Computed values

* B1 lithium chloride, +1.5% biaxial strain in the (110) plane: r²SCAN theoretical density 2.088 g/cm3, mean nearest-neighbour distance 2.554 angstrom, minimum distance from Cl to its nearest neighbors 2.554 angstrom, longest Cl–neighbour distance in the first coordination sphere 2.584 angstrom, out-of-plane strain ε⊥ for the (110) orientation -0.836 %; vs experiment: unstrained LiCl (Fm-3m): density = 2.068 g/cm³ (single crystal, 295 K)
* BHF₂ [P4₁2₁2]: r2SCAN+D4 theoretical density 1.65 g/cm3, ΔE vs. competing phases 51 meV per atom
* CsCl-type ScAs [Pm-3m]: r²SCAN theoretical density 5.15 g/cm3, E_coh 4.44 eV/atom, N(EF) 0.474 per eV per atom; vs experiment: ScAs (Fm-3m): cohesive energy = 945 kJ/mol (heats of formation)
* inverse perovskite Sc₃AlN: r²SCAN theoretical density 3.42 g/cm3, E_coh 5.29 eV/atom, N(EF) 0.48 per eV per atom